ordered Cd0.5Zn0.5SiP2 [I-4] by r²SCAN, static, by perturbation theory → maximum static SHG coefficient for parallel polarizations 76.87 pm/V, powder-averaged static SHG coefficient 56.26 pm/V
hexagonal CdS (11-20)/Te3SeO8 (001) by r²SCAN+rVV10 → work of separation W_sep 0.232 J/m2, shortest distance across the interface 2.41 Å, interfacial dipole 0.715 eV
GeNb2O6 [C2/c] by r²SCAN+rVV10 → volume 12.5 Å³ per atom
barium nickel fluoride Ba2Ni3F10 [C2/m] by DFT-HSE06 → largest sphere-integrated Ni moment magnitude 1.75 μ_B